Computed values

## CrGeS<sub>3</sub> in R-3, #148
r2SCAN+rVV10 results
energy above the convex hull: 30 meV atom⁻¹
cohesive energy E<sub>c</sub>: 4.09 eV/atom
theoretical density: 3.79 g/cc

## MnSbSe2Br in Pnma, at 300 K
r2SCAN+rVV10 results
lattice contribution to the thermal conductivity parallel to a: 0.89 W m⁻¹ K⁻¹
b-axis lattice thermal conductivity: 1.6 W m⁻¹ K⁻¹
lattice thermal conductivity κ<sub>l</sub> in the c direction: 0.76 W m⁻¹ K⁻¹

## P2O3 in R3m
r2SCAN+D3(BJ) results
enthalpy of formation: -1.6 eV/atom
observed: P4O6 (P21/m): formation enthalpy -1640.1 kJ/mol (298 K)

## Li3In in Fm-3m, at 3 GPa
PET-OMAD-S (machine-learned potential) results
mean atomic volume: 16 Å^3/atom

## film of P4<sub>2</sub>/nmc ZrO<sub>2</sub>(001) on P2<sub>1</sub>/c TaON(100)
r2SCAN+rVV10 results
interfacial work of separation: 3.09 J/m²
shortest interatomic distance across the interface: 2.03 angstrom
interface dipole potential step ΔV: -0.71 eV

## KBaHg4 in Imm2
DFT-r2SCAN results
electronic density of states at the Fermi level N(E<sub>F</sub>): 0.66 per eV per atom

## As<sub>4</sub>La<sub>5</sub>N in I4, #79
r2SCAN+rVV10 shifted to the HSE06 gap results
ordinary refractive index at 589 nm: 3.07
refractive index n<sub>c</sub> at 589 nm: 3.34

## BaCl<sub>2</sub>O<sub>6</sub> in Fdd2, #43
DFT-r2SCAN results
powder SHG coefficient: 0.30 pm/V
largest nonlinear optical coefficient d with fundamental and second harmonic polarised in the same direction: 0.70 pm/V
Miller δ: 0.084 pm/V

## Cr<sub>6</sub>GaSi in Pm-3, #200
DFT-r2SCAN results
position of the reflectivity dip: 490 nm
dip reflectivity R<sub>dip</sub>: 53 %

## Cu<sub>4</sub>NbTi<sub>4</sub>W<sub>3</sub> in P-1, #2
MACE-MPA-0 (machine-learned potential) results
bulk elastic modulus: 177 GPa

## S<sub>3</sub>Zr in P2<sub>1</sub>/m, #11, -2% uniaxial strain parallel to [100]
rVV10 results
mean atomic volume: 21 Å^3/atom

## In<sub>2</sub>Ni<sub>2</sub>Zn in Immm, #71
DFT-r2SCAN results
3d-projected local density of states at the Fermi level per eV per nickel atom: 0.54
3d-projected local density of states at the Fermi level per eV per zinc atom: 0.013
5s-projected local density of states at the Fermi level per eV per indium atom: 0.084
5p-projected local density of states at the Fermi level per eV per indium atom: 0.36